DFT results

Task: estimate the PBEsol result for WAl2OF5 (space group I4mm, tetragonal).
Answer: conventional cell volume (Z = 2) 300.9 Å³ and volume per atom 16.71 Å³

Task: estimate the r2SCAN result for La2CuMnSe5 (space group Cmc21, orthorhombic).
Answer: cell volume (36 atoms) 853.2 Å³

Q: What does WC give for MgTiPtPd (space group F-43m, cubic)?
A: The cell volume (16 atoms) is 247.0 Å³.

Q: What does mBEEF give for RbCrSe2 (space group R3m, rhombohedral)?
A: The conventional cell volume (hexagonal axes) is 302.4 Å³, the number of formula units Z is 3 and the volume per atom is 25.20 Å³.